Compound & Symmetry & Case & Functional & Remark & Result \\
\hline
Mg2SiSe4 & Pnma & at 600 K & r2SCAN & - & lattice contribution to the thermal conductivity 1.5 W/(m K); lattice thermal conductivity without isotope scattering 1.5 W/(m K); lattice thermal conductivity κ$_L$ for 100 nm grains 1.2 W/(m K); thermal diffusivity due to phonons 0.85 mm²/s; C$_V$/V 1.73 MJ/(m³ K); heat-capacity-weighted mean anharmonic linewidth relative to frequency (%) 5.0 \\
ZnV$_2$O$_6$ & #60 & at 600 K & r2SCAN & - & lattice contribution to the thermal conductivity 2.2 W/(m K); lattice thermal conductivity without isotope scattering 2.2 W/(m K); lattice thermal conductivity κ$_L$ for 100 nm grains 2.1 W/(m K); thermal diffusivity due to phonons 0.58 mm²/s; C$_V$/V 3.76 MJ/(m³ K); heat-capacity-weighted mean anharmonic linewidth relative to frequency (%) 6.3 \\
Hf7TiO16 & P-1 & at 300 K & r2SCAN & - & phonon thermal conductivity along the a axis 6.1 W/(m K); κ$_L$ along b 5.4 W/(m K); lattice thermal conductivity along the c axis 5.2 W/(m K) \\
AgIn$_4$AlSe$_8$ & #111 & at 300 K & r2SCAN+rVV10 & - & phonon thermal conductivity along the a axis 2.1 W/(m K); κ$_L$ along b 2.1 W/(m K); lattice thermal conductivity along the c axis 0.85 W/(m K) \\
Sc$_2$In$_4$O$_9$ & #165 & at 300 K & r2SCAN & - & lattice contribution to the thermal conductivity 10 W/(m K); lattice thermal conductivity without isotope scattering 10 W/(m K); lattice thermal conductivity κ$_L$ for 100 nm grains 5.1 W/(m K); thermal diffusivity due to phonons 3.9 mm²/s; C$_V$/V 2.64 MJ/(m³ K); heat-capacity-weighted mean anharmonic linewidth relative to frequency (%) 1.8 \\
MgZnNiF$_6$ & #163 & at 300 K & r2SCAN+U & - & phonon thermal conductivity along the a axis 6.8 W/(m K); κ$_L$ along b 6.8 W/(m K); lattice thermal conductivity along the c axis 6.2 W/(m K) \\
K$_3$BAs$_2$ & #15 & at 300 K & r2SCAN+rVV10 & - & lattice contribution to the thermal conductivity 0.79 W/(m K); lattice thermal conductivity without isotope scattering 0.80 W/(m K); lattice thermal conductivity κ$_L$ for 100 nm grains 0.65 W/(m K); thermal diffusivity due to phonons 0.64 mm²/s; C$_V$/V 1.24 MJ/(m³ K); heat-capacity-weighted mean anharmonic linewidth relative to frequency (%) 5.0 \\
WMoS$_4$ & #164 & at 300 K & r2SCAN+rVV10 & - & phonon thermal conductivity along the a axis 150 W/(m K); κ$_L$ along b 150 W/(m K); lattice thermal conductivity along the c axis 1.3 W/(m K) \\
Ca$_4$Se$_3$S & #13 & at 300 K & r2SCAN+rVV10 & - & phonon thermal conductivity along the a axis 9.2 W/(m K); κ$_L$ along b 8.9 W/(m K); lattice thermal conductivity along the c axis 9.5 W/(m K) \\
ErMoO$_4$Cl & #12 & at 300 K & r2SCAN & - & lattice contribution to the thermal conductivity 1.8 W/(m K); lattice thermal conductivity without isotope scattering 1.8 W/(m K); lattice thermal conductivity κ$_L$ for 100 nm grains 1.6 W/(m K); thermal diffusivity due to phonons 0.94 mm²/s; C$_V$/V 1.94 MJ/(m³ K); heat-capacity-weighted mean anharmonic linewidth relative to frequency (%) 4.9 \\
Mn2Ga2S5 & P-3m1 & at 300 K & r2SCAN+rVV10 & - & phonon thermal conductivity along the a axis 6.6 W/(m K); κ$_L$ along b 6.6 W/(m K); lattice thermal conductivity along the c axis 1.2 W/(m K) \\
La$_2$O$_2$(O$_2$) & #12 & at 300 K & r2SCAN & - & lattice contribution to the thermal conductivity 6.9 W/(m K); lattice thermal conductivity without isotope scattering 6.9 W/(m K); lattice thermal conductivity κ$_L$ for 100 nm grains 5.1 W/(m K); thermal diffusivity due to phonons 3.0 mm²/s; C$_V$/V 2.30 MJ/(m³ K) \\
SmPS4 & I41/acd & at 300 K & r2SCAN & - & phonon thermal conductivity along the a axis 1.9 W/(m K); κ$_L$ along b 1.9 W/(m K); lattice thermal conductivity along the c axis 2.1 W/(m K) \\
Ba$_2$BiMnS$_5$ & #36 & at 300 K & r2SCAN+rVV10 & - & lattice contribution to the thermal conductivity 1.1 W/(m K); lattice thermal conductivity without isotope scattering 1.1 W/(m K); lattice thermal conductivity κ$_L$ for 100 nm grains 0.91 W/(m K); thermal diffusivity due to phonons 0.75 mm²/s; C$_V$/V 1.48 MJ/(m³ K); heat-capacity-weighted mean anharmonic linewidth relative to frequency (%) 4.3 \\
CuVF$_6$ & #2 & at 300 K & r2SCAN & - & lattice contribution to the thermal conductivity 4.1 W/(m K); lattice thermal conductivity without isotope scattering 4.1 W/(m K); lattice thermal conductivity κ$_L$ for 100 nm grains 3.4 W/(m K); thermal diffusivity due to phonons 1.5 mm²/s; C$_V$/V 2.80 MJ/(m³ K); heat-capacity-weighted mean anharmonic linewidth relative to frequency (%) 3.4 \\
CuMgP$_4$O$_{12}$ & #15 & at 300 K & r2SCAN & - & phonon thermal conductivity along the a axis 2.1 W/(m K) \\
NaBa$_3$NbO$_6$ & #167 & at 300 K & r2SCAN & - & phonon thermal conductivity along the a axis 3.0 W/(m K); κ$_L$ along b 3.0 W/(m K); lattice thermal conductivity along the c axis 3.5 W/(m K) \\
KLiSe & #129 & at 300 K & r2SCAN & - & phonon thermal conductivity along the a axis 4.6 W/(m K); κ$_L$ along b 4.6 W/(m K); lattice thermal conductivity along the c axis 2.3 W/(m K) \\
Zr$_2$Ni$_2$InBi & #122 & at 300 K & r2SCAN & - & phonon thermal conductivity along the a axis 11 W/(m K); κ$_L$ along b 11 W/(m K); lattice thermal conductivity along the c axis 8.5 W/(m K) \\
Mg$_5$NiO$_6$ & #12 & at 600 K & r2SCAN+U & - & lattice contribution to the thermal conductivity 12 W/(m K); lattice thermal conductivity without isotope scattering 13 W/(m K); lattice thermal conductivity κ$_L$ for 100 nm grains 8.3 W/(m K); thermal diffusivity due to phonons 3.0 mm²/s; C$_V$/V 4.14 MJ/(m³ K); heat-capacity-weighted mean anharmonic linewidth relative to frequency (%) 2.2 \\
LiLa$_2$FeO$_6$ & #148 & at 300 K & r2SCAN+U & - & lattice contribution to the thermal conductivity 2.4 W/(m K); lattice thermal conductivity without isotope scattering 2.4 W/(m K); lattice thermal conductivity κ$_L$ for 100 nm grains 2.2 W/(m K); thermal diffusivity due to phonons 0.83 mm²/s; C$_V$/V 2.89 MJ/(m³ K); heat-capacity-weighted mean anharmonic linewidth relative to frequency (%) 3.5 \\
lambda-NdBO$_3$ & - & at 300 K & r2SCAN & - & lattice contribution to the thermal conductivity 3.8 W/(m K); lattice thermal conductivity without isotope scattering 4.3 W/(m K); lattice thermal conductivity κ$_L$ for 100 nm grains 3.0 W/(m K); thermal diffusivity due to phonons 1.6 mm²/s; C$_V$/V 2.34 MJ/(m³ K); heat-capacity-weighted mean anharmonic linewidth relative to frequency (%) 2.9 \\
Hf$_2$ZrNi$_4$Sb$_4$ & #121 & at 600 K & r2SCAN & - & lattice contribution to the thermal conductivity 4.1 W/(m K); lattice thermal conductivity without isotope scattering 4.2 W/(m K); lattice thermal conductivity κ$_L$ for 100 nm grains 2.8 W/(m K); thermal diffusivity due to phonons 2.0 mm²/s; C$_V$/V 2.05 MJ/(m³ K); heat-capacity-weighted mean anharmonic linewidth relative to frequency (%) 1.6 \\
LiSr$_2$CoN$_2$ & #136 & at 600 K & r2SCAN & - & lattice contribution to the thermal conductivity 4.2 W/(m K); lattice thermal conductivity without isotope scattering 4.2 W/(m K); lattice thermal conductivity κ$_L$ for 100 nm grains 3.3 W/(m K); thermal diffusivity due to phonons 1.9 mm²/s; C$_V$/V 2.23 MJ/(m³ K); heat-capacity-weighted mean anharmonic linewidth relative to frequency (%) 4.3 \\
SrYAgTe$_2$S & #63 & at 300 K & r2SCAN+rVV10 & - & phonon thermal conductivity along the a axis 2.3 W/(m K); κ$_L$ along b 1.4 W/(m K); lattice thermal conductivity along the c axis 1.5 W/(m K) \\
Ga$_2$SbAs & #122 & at 300 K & r2SCAN+rVV10 & - & lattice contribution to the thermal conductivity 22 W/(m K); lattice thermal conductivity without isotope scattering 22 W/(m K); lattice thermal conductivity κ$_L$ for 100 nm grains 8.6 W/(m K); thermal diffusivity due to phonons 14 mm²/s; C$_V$/V 1.54 MJ/(m³ K); heat-capacity-weighted mean anharmonic linewidth relative to frequency (%) 0.50 \\
HoIrGe2 & Immm & at 300 K & r2SCAN & metallic, and in good metals electrons carry most of the heat; the lattice part leaves out scattering by electrons, so may be too high & lattice contribution to the thermal conductivity 4.6 W/(m K); lattice thermal conductivity without isotope scattering 4.7 W/(m K); lattice thermal conductivity κ$_L$ for 100 nm grains 2.9 W/(m K); thermal diffusivity due to phonons 2.2 mm²/s; C$_V$/V 2.11 MJ/(m³ K); heat-capacity-weighted mean anharmonic linewidth relative to frequency (%) 0.88 \\
SrAl2Se4 & Cccm & at 600 K & r2SCAN+rVV10 & - & phonon thermal conductivity along the a axis 2.2 W/(m K); κ$_L$ along b 1.0 W/(m K); lattice thermal conductivity along the c axis 0.93 W/(m K) \\
MgZnZrO$_4$ & #74 & at 600 K & r2SCAN & - & phonon thermal conductivity along the a axis 4.7 W/(m K); κ$_L$ along b 5.8 W/(m K); lattice thermal conductivity along the c axis 4.1 W/(m K) \\
Sr$_2$PtN$_2$ & #139 & at 300 K & r2SCAN & - & phonon thermal conductivity along the a axis 6.8 W/(m K); κ$_L$ along b 6.8 W/(m K); lattice thermal conductivity along the c axis 9.6 W/(m K) \\
Zn2VO4 & C2/m & at 300 K & r2SCAN+U & - & phonon thermal conductivity along the a axis 2.8 W/(m K); κ$_L$ along b 6.9 W/(m K); lattice thermal conductivity along the c axis 3.7 W/(m K) \\
Sr$_2$MnAs$_2$ & #72 & at 300 K & r2SCAN+rVV10 & - & lattice contribution to the thermal conductivity 2.8 W/(m K); lattice thermal conductivity without isotope scattering 2.8 W/(m K); lattice thermal conductivity κ$_L$ for 100 nm grains 2.1 W/(m K); thermal diffusivity due to phonons 1.9 mm²/s; C$_V$/V 1.48 MJ/(m³ K); heat-capacity-weighted mean anharmonic linewidth relative to frequency (%) 1.5 \\